DFT results

Within r2SCAN, trigonal Pd3CuSn4 (space group No. 164) is found to have a cell volume V (8 atoms) of 157.7 Å³ and a volume per atom of 19.72 Å³.
cubic Sn3P2 (space group No. 224) was studied in PBEsol, where its volume of the unit cell equals 276.2 Å³, its number of atoms in the cell equals 10 and its volume per atom equals 27.62 Å³.
MgCd3Te4 (space group I-42m) was studied in r2SCAN, where its conventional cell volume equals 557.4 Å³ and its number of formula units Z equals 2.
rhombohedral PuPtH6 (space group No. 166) was studied in r2SCAN, where its unit cell volume (hexagonal axes) equals 225.1 Å³ and its number of formula units Z equals 3.